{"compound": "Tl₂CaF₈", "space_group": "C2/m", "method": "r²SCAN shifted to the HSE06 gap", "absorption threshold for vertical transitions at α = 1 μm⁻¹ [eV]": 5.12, "calculated absorption edge offset above Eg [eV]": 0.27, "absorption threshold for vertical transitions at α = 10 μm⁻¹ [eV]": 5.70, "direct optical absorption coefficient α at λ = 589 nm [per μm]": 0.00, "photovoltaic efficiency limit of a 0.5 μm film from direct optical transitions [%]": 0.0}
{"compound": "Mg₂Zr₂Rh₃", "space_group": "R-3m", "method": "r²SCAN", "Re εr at 633 nm wavelength": 0.61, "Im(ε) at 633 nm": 19}
{"compound": "rock-salt AlN", "system": "at 10 GPa", "method": "PBEsol on HSE06 bands+SOC", "μn (directional avg., T = 300 K) [cm²/(V s)]": 767.5, "directionally averaged hole mobility at 300 K [cm²/(V s)]": 83.73, "lab value": "AlN (P63mc) at ambient pressure: electron mobility 426 cm²/(V s); AlN (wurtzite, P63mc) at ambient pressure: hole mobility 14 cm²/(V s) (highest value)"}
{"compound": "HgMn(SCN)4", "space_group": "I-4", "method": "r²SCAN", "distance to the convex hull [meV per atom]": 260, "cohesive energy [eV atom⁻¹]": 4.60, "volumetric mass density [g cm⁻³]": 2.85, "DFT+SOC formation energy [eV atom⁻¹]": 0.053}
{"compound": "NH₄VP₂O₇", "space_group": "P2₁/c", "method": "HSE06", "calculated minimum direct energy gap [eV]": 3.22}
{"compound": "HgAl₂Te₃Se", "space_group": "P1", "method": "r²SCAN+rVV10", "mean Bader basin volume V_Bader of Hg [Å3]": 28.1, "mean Bader basin volume V_Bader of Al [Å3]": 8.0, "mean Bader basin volume V_Bader of Te [Å3]": 44.0, "mean Bader basin volume V_Bader of Se [Å3]": 37.8}
{"compound": "YRuGe₂", "space_group": "Immm", "method": "r²SCAN", "mean Bader basin volume V_Bader of Y [Å3]": 15.4, "mean Bader basin volume V_Bader of Ru [Å3]": 20.5, "mean Bader basin volume V_Bader of Ge [Å3]": 19.8}
{"compound": "HfNb3Cr8", "space_group": "P3m1", "method": "r²SCAN", "dNN(Cr–Cr) [Å]": 2.41, "nearest-neighbour bond length d(Nb–Cr) [Å]": 2.84, "nearest-neighbour bond length d(Hf–Cr) [Å]": 2.88}